Simulation summary

Within HSE06+D3, orthorhombic C<sub>2</sub>N<sub>2</sub>S (space group Cmce) is found to have a unit cell volume of 808.4 Å³, a number of formula units Z of 8 and a volume per atom of 20.21 Å³.

MgCr2ZrTe5 (space group C2/m) was studied in r²SCAN+rVV10, where its unit cell volume equals 934.6 Å³, its number of atoms in the cell equals 36 and its volume per atom equals 25.96 Å³.

Within HSEsol, defect stannite Ga<sub>2</sub>ZnSe<sub>4</sub> (space group I-42m) is found to have a unit cell volume (Z = 2) of 326.6 Å³.

Within SevenNet-l3i5 (machine-learned potential), tetragonal NiRu (space group P4/mmm) is found to have a unit cell volume (Z = 1) of 24.68 Å³ and a volume per atom of 12.34 Å³.

Within r²SCAN+rVV10, monoclinic WOCl<sub>2</sub> (space group C2/m) is found to have a unit cell volume (Z = 4) of 302.7 Å³ and a volume per atom of 18.92 Å³.

Within GGA-PBEsol, cubic HfK<sub>2</sub>PoO<sub>6</sub> (space group Fm-3m) is found to have a unit cell volume of 549.4 Å³, a number of atoms in the cell of 40 and a volume per atom of 13.73 Å³.

In2Se2S (space group R-3m) was studied in r²SCAN+rVV10, where its unit cell volume (hexagonal axes, 15 atoms) equals 367.0 Å³.

Within r²SCAN+rVV10, U4N7 (space group Fd-3m) is found to have a unit cell volume of 1186 Å³ and a number of formula units Z of 8.